First-principles data

| Crystal | Space group | Method | Calculated non-polar reference's band gap [eV] |
|---|---|---|---|
| HfV2O6 | Cm | r2SCAN+U | 1.34 |
| ZrO2 | Pca2_1, #29 | r2SCAN meta-GGA | 4.60 |